Calculated properties

We ran DFT-PBEsol on tetragonal CrRb₃O₈ [I4̄2m] and found that its highest spin magnetic moment among all atomic sites is 1.100 μ_B, its E_MAE (easy axis > 0) is 0.002 meV atom⁻¹, its MAE density (easy axis if positive) is 0.023 MJ/m³ and its mL (most magnetic element) is -0.030 μ_B.
When non-crystalline Si₄₃N₃₁H₂₆ (density 2.597 g/cm³) is calculated with DFT-r2SCAN (remark: a learned potential made the glass), the zero-frequency dielectric constant is 9.742.
When orthorhombic AuSr₂ [Pnnm] is calculated with DFT-r2SCAN, the shear modulus of elasticity is 11 GPa and the Young's modulus E is 28 GPa.
When monoclinic KFeSO₄F is calculated with r2SCAN+U, the magnetic moment per atom is 0.00 μ_B/atom.
We ran DFT-r2SCAN on hexagonal Cu₃NiCa₂ [P6₃/mmc] and found that its electric field gradient Vzz at Ca is -0.24 ×10²¹ V/m², its calcium electric field gradient (EFG) asymmetry parameter is 0.00, its magnitude of the Ca quadrupole coupling constant is 0.237 MHz, its highest Ca NQR frequency is 0.051 MHz, its electric field gradient Vzz at Ni is -3.02 ×10²¹ V/m² and its nickel electric field gradient (EFG) asymmetry parameter is 0.00.
We ran DFT-r2SCAN on orthorhombic RuPuB₄ [Pbam] and found that its occupation n_2p per B atom is 2.3 and its centroid of the occupied B 2p PDOS (EF = 0) is -4.58 eV.
When triclinic ZnPt₄Pd [P1̄] is calculated with DFT-r2SCAN, the Pd 4d PDOS at EF (states/eV/Pd atom) is 1.00, the Pt 5d PDOS at EF (states/eV/Pt atom) is 1.16 and the Zn 3d PDOS at EF (states/eV/Zn atom) is 0.014.
When the (010) surface of Ni(N2H5)2(SO4)2 [P-1] (ending in H over O) is calculated with r2SCAN+U+rVV10, the surface relaxation Δz of the outer H atoms (relative to the slab center, outward positive) is -0.34 Å.